Calculated properties

formula & symmetry & system & method & formation energy without structural relaxation [eV] & change in net magnetisation [μB] \\
\hline
C17H15CdNO6 & C2/c & neutral O vacancy, site 8f at 0.03 0.35 0.58, O-rich & r2SCAN+rVV10 & 4.59 & 0.0 \\
MgAl$_{2}$SiN$_{4}$ & I$\bar{4}$2m, #121 & neutral vacant N site (VN), μ_N at the N-rich limit & r²SCAN & 6.28 & 1 \\